Simulation summary

formula; space group; functional; bulk modulus K [GPa]
KIrS2; No. 164; DFT-PBEsol; 78
TiNiIn; No. 194; DFT-r2SCAN; 138